- Y4CuTe2Se(0 0 1) surface (No. 10), top layer half a plane of Te, then 2 Y: r2SCAN+rVV10 work function 4.67 eV